First-principles data

compound & symmetry & system & functional & remark & result & observed \\
\hline
ordered Sc$_{0.125}$Al$_{0.875}$N & No. 8 & Al-on-N antisite defect, Wyckoff position 4b at (0.03, 0.26, 0.18) & hybrid DFT (HSE06) & further charges may be stable & zero-phonon transition energy for electron capture by the q = +3 defect 2.75 eV; reorganisation energy λ for electron capture by a centre of charge +3 0.61 eV; mean phonon energy ħω for electron capture at q = +3 65 meV; lower-bound estimate of the Huang–Rhys parameter S for electron trapping in charge state +3 9.4; classical ΔE$_b$ for nonradiative electron capture at charge +3 1.86 eV; vertical emission energy for radiative electron capture by the +3 state 2.14 eV & - \\
BaWO$_4$(001) (I4$_1$/a) on NiO(100) (Fm$\bar{3}$m) & - & - & r2SCAN+rVV10 with HSE06 band edges & - & ΔE$_v$ (BaWO$_4$ relative to NiO) -2.26 eV; ΔE$_c$ (BaWO$_4$ relative to NiO) -0.676 eV & - \\
Os$_2$MgSr$_3$O$_9$ & No. 164 & - & DFT (r2SCAN) & - & T$_N$ 489 K; molecular-field ordering temperature 861 K; Curie–Weiss temperature -1120 K; magnon bandwidth W 175 meV; highest magnon speed 70 km s⁻¹ & - \\
Cu$_2$Cs$_3$I$_5$ & No. 62 & - & hybrid DFT (HSE06) & - & computed energy gap 3.86 eV & band gap = 3.8 eV (single crystal) \\